PET-MAD-S 1.6+D3(BJ) (machine-learned potential) run on Mo1 Se1 Te1 (C2/m), atomically thin sheet, 1 ML finished: cleavage energy = 0.43 J/m2
the learned potential PET-MAD, at its own relaxed structure and not DFT's run on Hg1 O1 Tl1 (C2/m) finished: volume, as a learned potential alone relaxes it = 24.27 Å³ per atom, formation energy, as a learned potential alone relaxes it = -0.525 eV per atom, energy above rivals, as a learned potential alone relaxes it = -7 meV per atom
PBEsol run on In2O3: In2O3 with 3 O removed, in charge state +2, structure 8f586b finished: energy from the start = -0.02 eV
r2SCAN+D4 run on Ti2AsTe2 (P-3m1) finished: volume = 23.5 Å³/atom